Computed values

* MgRuNi2C (P4/mmm): AM05 unit-cell volume (Z = 1) 56.93 Å³
* ScHf2N3 (P-3m1): r2SCAN+SOC unit-cell volume 68.92 Å³, number of atoms in the cell 6, volume per atom 11.49 Å³
* Nb6PtAu (Pm-3): PBE unit-cell volume 141.2 Å³, number of formula units Z 1
* TiTaCo2Al4 (P4mm): PET-OMat-S (machine-learned potential) unit-cell volume 117.0 Å³, number of formula units Z 1
* W2Mo (Cmmm): PBE unit-cell volume (12 atoms) 192.6 Å³
* ZnCd4Se4S (I-4): r2SCAN unit-cell volume 537.0 Å³, number of formula units Z 2
* MgPd4PtSe (P4/mmm): PBEsol unit-cell volume (7 atoms) 109.3 Å³
* CrPt12Zn3 (P4/mmm): PBEsol unit-cell volume (Z = 1) 231.6 Å³
* Sc9In2GaN3 (P-3m1): PET-OMat-S (machine-learned potential) unit-cell volume 263.6 Å³, number of formula units Z 1, volume per atom 17.58 Å³
* AlGa3TiO8 (Cm): PBEsol unit-cell volume (26 atoms) 283.4 Å³
* BeZnSe2 (Cm): HSE06 unit-cell volume (Z = 4) 318.2 Å³
* LuFeCo (Imma): PBE unit-cell volume 182.0 Å³, number of atoms in the cell 12